PBEsol + spin-orbit coupling run on PtZr6Sb2 [#189] finished: root mean square Fermi speed = 0.34 ×10⁶ m/s, coupling weighted logarithmic mean phonon energy = 14 meV, coupling weighted root mean square phonon energy = 17 meV, lambda times mean square phonon energy = 100 meV², phonon energy below which half of lambda lies = 16 meV, highest phonon energy = 29 meV
PBEsol + spin-orbit coupling run on SrAuSi3 [I4mm] finished: root mean square Fermi speed = 0.83 ×10⁶ m/s, coupling weighted logarithmic mean phonon energy = 19 meV, coupling weighted root mean square phonon energy = 26 meV, lambda times mean square phonon energy = 280 meV², phonon energy below which half of lambda lies = 18 meV, highest phonon energy = 45 meV